According to DFT (r2SCAN), Pb5S4Se (space group I4/mmm) has a cell volume V (20 atoms) of 544.8 Å³ and a volume per atom of 27.24 Å³.
According to DFT (r2SCAN), Mo4W3Ta2 (space group P-3m1) has a cell volume V of 145.3 Å³ and a number of formula units Z of 1.
According to r²SCAN0, CaLu5Sc5SiO18 (space group Cm) has a cell volume V of 753.0 Å³, a number of atoms in the cell of 60 and a volume per atom of 12.55 Å³.
At the DFT-PBEsol level, Ga4Ca3Si2 (space group C2/m) shows a cell volume V (18 atoms) of 389.4 Å³ and a volume per atom of 21.63 Å³.
According to hybrid DFT (HSE06), AlZnPt2Sr (space group I-4m2) has a cell volume V (10 atoms) of 199.2 Å³.
According to DFT-PBEsol, MgGeP2O8 (space group C2/m) has a cell volume V (24 atoms) of 253.5 Å³ and a volume per atom of 10.56 Å³.
At the r²SCAN+U level, Fe3Li5O8 (space group P1) shows a cell volume V of 138.4 Å³, a number of formula units Z of 1 and a volume per atom of 8.650 Å³.
According to DFT (r2SCAN), In2SnS (space group I-42d) has a cell volume V (Z = 4) of 496.9 Å³.
At the r²SCANh level, Hf6YN9 (space group R-3) shows a cell volume V (hexagonal axes) of 664.8 Å³ and a number of formula units Z of 3.
According to DFT (LDA), RhNb (space group P4/mmm) has a cell volume V (Z = 1) of 30.11 Å³.
According to DFT (r2SCAN), SrPd4Bi2 (space group P42/mnm) has a cell volume V of 300.3 Å³ and a number of formula units Z of 2.
According to rVV10, Hf3SnS8 (space group P2/m) has a cell volume V of 277.2 Å³ and a number of atoms in the cell of 12.
According to DFT (r2SCAN), InNi2S3 (space group Pc) has a cell volume V of 461.5 Å³ and a number of atoms in the cell of 24.
At the optB88-vdW level, Zr6C2O (space group P-31m) shows a cell volume V (Z = 1) of 151.0 Å³.
At the DFT (r2SCAN) level, Ba2WPN5 (space group P21) shows a cell volume V (Z = 2) of 315.9 Å³.
At the r²SCAN+rVV10 level, UHgCs2Cl6 (space group P21/m) shows a cell volume V (Z = 2) of 712.4 Å³ and a volume per atom of 35.62 Å³.
At the PET-MAD-S 1.6 (machine-learned potential) level, cubic perovskite SrCsF3 shows a cell volume V of 108.1 Å³, a number of atoms in the cell of 5 and a volume per atom of 21.61 Å³.
At the DFT-PBEsol level, B2 RbI shows a cell volume V of 82.67 Å³, a number of formula units Z of 1 and a volume per atom of 41.34 Å³.
At the DFT (r2SCAN) level, Ga2Pt2Mg (space group P-3m1) shows a cell volume V of 84.35 Å³, a number of formula units Z of 1 and a volume per atom of 16.87 Å³.
According to DFT (r2SCAN), YFeO3 (space group R-3c) has a cell volume V (hexagonal axes, 30 atoms) of 341.5 Å³.
According to MACE-MPA-0 (machine-learned potential), Sn2CdCuO4 (space group Amm2) (remark: doubtful: it relaxed to a cell whose proportions differ from the given one's by over 8%) has a cell volume V (16 atoms) of 295.8 Å³.
According to B1WC, CsFeF6 (space group R-3m) has a cell volume V (hexagonal axes) of 421.1 Å³ and a number of formula units Z of 3.
At the TM level, D022 Al3V shows a cell volume V of 114.7 Å³ and a number of formula units Z of 2.
At the DFT-PBEsol level, Ag4Ni4Mg (space group I4/mmm) shows a cell volume V (18 atoms) of 248.4 Å³.